At the DFT (r2SCAN) level, CaC2-type barium peroxide (at 10 GPa) shows an electron band mass of 0.51 mₑ.
According to DFT-PBEsol, rhombohedral GaAlN2 (R3m, no. 160) ((0001) in-plane biaxial strain of +0.8%) has an electron band mass of 0.22 mₑ.
At the DFT (r2SCAN) level, ZrS2 (P-3m1) shows an electron band mass of 0.67 mₑ.
According to DFT (r2SCAN), orthorhombic MgZnAs4 (F222, no. 22) has an electron band mass of 0.21 mₑ.
At the DFT (r2SCAN) level, cotunnite-type lead(II) bromide (Pnma, no. 62) shows an electron band mass of 0.78 mₑ.
According to DFT (r2SCAN), wurtzite-derived Zn3MoN4 has an electron band mass of 1.96 mₑ.
At the BLYP+D3 level, tetragonal GaAl2Sb2As (I-4m2, no. 119) shows an electron band mass of 0.03 mₑ.
According to DFT (r2SCAN), Cu2SiSeS2 (Imm2) has an electron band mass of 0.37 mₑ.
According to DFT (LDA), a free-standing 2D crystal of monoclinic Sn3SSe5 (Cm, no. 8) (2-layer-thick film) (remark: doubtful) has an electron band mass of 0.31 mₑ.
According to DFT (r2SCAN), stannite CCdTS has an electron band mass of 0.10 mₑ.
At the DFT (LDA) level, BaSrNBr (P2/m) shows an electron band mass of 0.53 mₑ.
At the DFT-PBEsol level, tetragonal Al2GaP2As (I-4m2, no. 119) (remark: doubtful) shows an electron band mass of 0.33 mₑ.
At the optB86b-vdW level, 1T-tin(IV) sulfide ((0001) in-plane biaxial strain of +1%) shows an electron band mass of 0.40 mₑ.
At the DFT (LDA) level, rhombohedral ScAlN2 (R3m, no. 160) (+1.6% strain along [1-100], no Poisson relaxation) (remark: doubtful: the k-points may have missed a band edge, or a crossing of bands) shows an electron band mass of 1.72 mₑ.
According to DFT-PBEsol, NaN3 (R-3m) has an electron band mass of 1.48 mₑ.
According to DFT-PBE, rhombohedral ScGaMgO4 (R3m, no. 160) has an electron band mass of 0.41 mₑ.
At the r2SCAN+rVV10 level, orthorhombic B2NP (Amm2, no. 38) shows an electron band mass of 0.58 mₑ.
According to DFT-PBEsol, cubic Al4SbAs3 (P-43m, no. 215) has an electron band mass of 0.15 mₑ.
At the DFT (r2SCAN) level, CdZnGe4O10 (Amm2) (-2.4% biaxial strain in the (001) plane, other dimensions held) shows an electron band mass of 0.26 mₑ.
At the DFT-PBE level, orthorhombic BaPbTiSnO6 (Imm2, no. 44) (remark: doubtful) shows an electron band mass of 1.97 mₑ.
According to DFT-PBEsol, orthorhombic InGaBP3 (Imm2, no. 44) (remark: doubtful: the gap is so narrow that the bands may be inverted) has an electron band mass of 0.31 mₑ.
According to DFT-PBEsol, rhombohedral indium oxyfluoride (R-3m, no. 166) has an electron band mass of 0.20 mₑ.
At the DFT-PBEsol level, marcasite-type osmium diantimonide shows an electron band mass of 0.65 mₑ.
According to rSCAN, cubic lead(II) chloride (Fm-3m, no. 225) has an electron band mass of 0.47 mₑ.
According to optB88-vdW, fluorite cerium dioxide (uniaxially strained by +1% along [111]) has an electron band mass of 8.39 mₑ.
At the DFT (r2SCAN) level, antifluorite rubidium selenide (Fm-3m, no. 225) (at 2 GPa) shows an electron band mass of 0.33 mₑ.
According to DFT-PBEsol, tetragonal InAl3P4 (P-4m2, no. 115) (remark: doubtful) has an electron band mass of 0.32 mₑ.
According to SCAN, BAl2PAs2 (P3m1) has an electron band mass of 0.15 mₑ.
Measurements on unstrained SiC (α, wurtzite, P63mc) find an electron mass of 0.6 m_e. According to DFT (r2SCAN), 21R-silicon carbide (R3m, no. 160) ((0001) in-plane biaxial strain of +2%) has an electron band mass of 0.42 mₑ.
At the DFT (r2SCAN) level, rhombohedral Li4TaBiV2O12 (R3, no. 146) (remark: doubtful) shows an electron band mass of 3.05 mₑ.
According to DFT (r2SCAN), trigonal GaBNP (P3m1, no. 156) has an electron band mass of 0.24 mₑ.
According to DFT-PBEsol, MgSnN2 (R-3m) has an electron band mass of 0.17 mₑ.